| formula | symmetry | functional | result |
|---|---|---|---|
| Br5I3Pb4 | P3m1, No. 156 | r2SCAN+rVV10 | band centre from the valence band top (filled shells, Br 4p) -1.87 eV |
| BaBiBr6In | P-31c, No. 163 | r2SCAN+rVV10 | band centre from the valence band top (filled shells, In 5s) -2.39 eV; electrons per atom (filled shells, In 5p) 0.8; electrons per atom (filled shells, Br 4p) 5.5; band centre from the valence band top (filled shells, Br 4p) -2.45 eV |
| Gd2I2Si | P-3m1, No. 164 | r2SCAN+rVV10 | band centre from the valence band top (filled shells, I 5p) -3.33 eV |
| Al4HgMnSe8 | P-4, No. 81 | r2SCAN+rVV10 | band centre from the valence band top (filled shells, Se 4p) -2.24 eV |